[r²SCAN] AlNiPd₄ (110) in No. 65, outermost layer half a layer of Pd, subsurface Ni and, on the other side, outermost layer half a layer of Pd, subsurface Pd and Al: mean specific surface energy = 1.88 J m⁻², mean surface stress (fxx + fyy)/2 (tension positive) = 1.4 N/m